With r2SCAN+rVV10, we obtain for Rb3K3CdBr8 (space group R-3m) a unit cell volume (hexagonal axes, Z = 3) of 1735 Å³.
With r²SCAN, we obtain for tetragonal CdHg6Sb (space group I4/mmm) a cell volume (16 atoms) of 433.3 Å³.
Calculations on orthorhombic TlHg2Sr3 (space group Cmmm) with r²SCAN yield a unit cell volume of 384.2 Å³ and a number of atoms in the cell of 12.
With HSE06+D3, we obtain for monoclinic BiRbGeS4 (space group P21/c) a unit-cell volume (28 atoms) of 721.8 Å³ and a volume per atom of 25.78 Å³.
Calculations on YScB4 (space group P6/mmm) with OFR2 yield a volume of the unit cell (Z = 1) of 66.02 Å³.
Calculations on monoclinic Si2C6H18S (space group C2/c) with r²SCAN yield a volume of the conventional unit cell of 1180 Å³, a number of formula units Z of 4 and a volume per atom of 10.93 Å³.
Calculations on Ti2TaB6 (space group P6/mmm) with r2SCAN-L yield a volume of the unit cell of 78.70 Å³ and a number of atoms in the cell of 9.
With GGA-PBEsol, we obtain for tetragonal Hf3Y4 (space group I4/mmm) a unit cell volume (Z = 2) of 367.2 Å³ and a volume per atom of 26.23 Å³.
With GGA-PBEsol, we obtain for MgCd5Se6 (space group R3) a unit-cell volume (hexagonal axes) of 1001 Å³ and a number of formula units Z of 3.
With revPBE+D3, we obtain for monoclinic In2Li2SiS6 (space group Cc) a cell volume V (44 atoms) of 908.2 Å³ and a volume per atom of 20.64 Å³.
With r²SCAN, we obtain for orthorhombic Ga2InAs3 (space group Pmm2) a volume of the conventional unit cell of 294.8 Å³ and a number of atoms in the cell of 12.
With GGA-PBEsol, we obtain for tetragonal MgCa4Ba (space group P4/mmm) a conventional cell volume (6 atoms) of 240.8 Å³.
With PET-MAD-S 1.6 (machine-learned potential), we obtain for monoclinic Zn2MgTe3 (space group Cm) a conventional cell volume of 724.4 Å³, a number of formula units Z of 4 and a volume per atom of 30.18 Å³.
With GGA-PBE, we obtain for TiCo (space group Pm-3m) a unit cell volume of 26.61 Å³, a number of atoms in the cell of 2 and a volume per atom of 13.31 Å³.
Calculations on rhombohedral MgCo2RhSc4 (space group R-3m) with GGA-PBEsol yield a volume of the conventional unit cell (hexagonal axes) of 395.6 Å³ and a number of atoms in the cell of 24.
With r2SCAN+rVV10, we obtain for monoclinic BeTl2Cl4 (space group P21/m) a unit-cell volume (14 atoms) of 363.6 Å³.